Computed values

| crystal | space group | case | theory | remark | result |
|---|---|---|---|---|---|
| NiAs-type SnAu | - | +0.5% uniaxial deformation along [0001] | HSE06 | without LO-TO splitting | top optical phonon 149 cm-1 |
| GaHfIr2 | #139 | - | r²SCAN | - | interband ε2 (0.5 eV) 1.6; interband ε2 (0.75 eV) 3.2; interband ε2 (1 eV) 5.1; interband ε2 (1.25 eV) 7.2; interband ε2 (1.5 eV) 10; interband ε2 (2 eV) 13 |
| N2S3O2 | C2/c | at 8 GPa | PET-OMat-S+D3(BJ) (machine-learned potential) | - | lowest optical phonon at the zone centre (negative if imaginary) 56.70 cm⁻¹ |
| IrCo3 | #194 | - | r²SCAN | - | plasma frequency 5.43 eV; rms Fermi velocity 4.20 ×10⁵ m/s; resistivity times mean free path 8.34 ×10⁻¹⁶ Ω m²; lowest plasma frequency 5.06 eV; highest plasma frequency 6.11 eV; resistivity times mean free path along best axis 5.98 ×10⁻¹⁶ Ω m² |
| Sc2Ba3S6 | #139 | - | r2SCAN+rVV10 | - | shear modulus 26.0 GPa; Young's modulus 67.3 GPa; Poisson ratio 0.29; density 3.83 g/cm³; hydrostatic bulk modulus 54.4 GPa; universal anisotropy index 0.53 |
| SnPd3Ag2 | #12 | (010) surface plane, 4.2 Å slab | r²SCAN | - | mean distance to the nearest neighbour 2.741 Å; distance between the film's outermost nuclei 2.375 Å; shortest distance between two atoms 2.714 Å |
| ScTe | P63/mmc | (11-20) surface, 8.1 Å film | SevenNet-l3i5 (machine-learned potential) | - | surface energy 0.47 J/m2 |
| GeTa2O6 | Cc | - | r²SCAN | - | mean electron mass 2.50 m_e |
| Cu2Li2TeO6 | #12 | neutral Xe interstitial (Xe_i), supercell size: 33 atoms | HSE06 | - | computed widest gap near the Fermi level 2.507 eV; computed gap between filled and empty levels 2.507 eV; net spin moment of the cell 0.000 μB; largest spin moment on one atom 0.728 μB |
| Ce6Pt11In14 | C2/m | - | r²SCAN | - | net moment 0.19 μB/atom |
| Al2GaInCu4S8 | #38 | -2% uniaxial deformation along [100] | r²SCAN | - | computed band gap 1.12 eV |
| NO2SbF6 | #65 | Si-on-N substitution (SiN) | the study of a defect (r2SCAN+rVV10, against HSE06's band edges) | - | defect's formation energy in mid-gap, under the growth that favours it 6.97 eV |